First-principles data

tetragonal cesium silicide CsSi (space group I4_1/acd) was studied in r²SCAN, where its bulk modulus B0 equals 16 GPa.
monoclinic B4 Cu1 Ho2 O10 (space group P2_1/c) was studied in r²SCAN, where its rms displacement of Ho along the a axis at 298 K equals 0.062 Å, its rms displacement of Ho along the b axis at 298 K equals 0.056 Å, its u_rms,∥c(Ho, 298 K) equals 0.054 Å, its rms displacement of Cu along the a axis at 298 K equals 0.058 Å, its rms displacement of Cu along the b axis at 298 K equals 0.083 Å and its u_rms,∥c(Cu, 298 K) equals 0.058 Å.
Within HSE06 with spin–orbit coupling, rhombohedral Al1 Ge1 Se1 (space group R-3m) is found to have an undoped thermopower S at 600 K with relaxation time inversely proportional to the DOS of 823 uV/K and an undoped thermopower S at 900 K with relaxation time inversely proportional to the DOS of 526 uV/K.
Within PBEsol+SOC, infinite-layer LaNiO2 ([001] axis strained uniaxially by +2.4%) is found to have a total magnetic moment per atom of 0.03 μB/atom.
NaTbSi2O6 (space group P21/c) was studied in r2SCAN shifted to the HSE06 gap, where its refractive index at 6° from [001] at a wavelength of 589 nm equals 1.62, its refractive index along the b axis at 589 nm equals 1.63 and its refractive index (589 nm, nearly ⊥ bc plane) equals 1.65.
monoclinic Se1 Te2 Zn3 (space group Cc) was studied in r2SCAN+rVV10, where its EFG Vzz (Se) equals 1.65 ×10²¹ V/m² and its asymmetry parameter η of the Se EFG tensor equals 0.29.
Within HSE06 with spin–orbit coupling, electrons in SrSiN2 (space group P21/c) is found to have a Seebeck coefficient S at T = 900 K and doping concentration 1e+18 cm⁻³ of -589 uV/K, a Seebeck coefficient S at T = 900 K and doping concentration 1e+19 cm⁻³ of -394 uV/K, a Seebeck coefficient S at T = 900 K and doping concentration 1e+20 cm⁻³ of -222 uV/K and a Seebeck coefficient S at T = 900 K and doping concentration 1e+21 cm⁻³ of -116 uV/K.
Within r²SCAN, a HfY/HfO2 gate stack (remark: a learned potential made the glass; this method failed a lab check: effective work function on HfO₂) is found to have an effective work function (EWF) of 3.31 eV.
Within r²SCAN, tetragonal lanthanum rhodium palladium antimonide La2Rh3PdSb4 (space group P-4m2) is found to have a dNN(Rh–Sb) of 2.60 Å, a dNN(Pd–Sb) of 2.68 Å and a dNN(La–Rh) of 3.44 Å.
Within r2SCAN+rVV10, orthorhombic intermetallic RbPbBi (space group Imm2) is found to have a bandgap calculated with spin–orbit coupling (SOC) of 0.00 eV.
Within r²SCAN, tetragonal intermetallic HfVAl6 (space group P4/mmm) is found to have an elastic tensor component C11 of 228 GPa, an elastic tensor component C12 of 92.3 GPa, an elastic tensor component C13 of 50.1 GPa, an elastic tensor component C33 of 253 GPa, an elastic tensor component C44 of 110 GPa and an elastic tensor component C66 of 144 GPa.
tetragonal intermetallic Y2In2Al (space group P4/mbm) was studied in r²SCAN, where its 4d-projected electron count per Y site in the occupied bands equals 2.0, its occupied Y 4d band centre relative to EF equals -1.74 eV, its 5s-projected electron count per In site in the occupied bands equals 1.1, its occupied In 5s band centre relative to EF equals -6.04 eV, its 5p-projected electron count per In site in the occupied bands equals 2.3 and its occupied In 5p band centre relative to EF equals -2.45 eV.